Simulation summary

## NaTaN₂ [No. 166], under biaxial strain of -1.6% in the (11-20) plane
r²SCAN results
c: 16.61 Å
density ρ: 8.322 g/cm^3
average nearest-neighbour interatomic distance: 2.175 Å
minimum distance from N to its nearest neighbors: 2.087 Å
largest N–ligand distance in the first coordination shell: 2.106 Å
strain perpendicular to the (11-20) plane: 0.489 %
measured: unstrained NaTaN2 (R-3m): a = 3.139, c = 16.925 Å